* ZnSnS2 [Pnma]: HSE06+D3 unit cell volume 344.8 Å³, number of atoms in the cell 16, volume per atom 21.55 Å³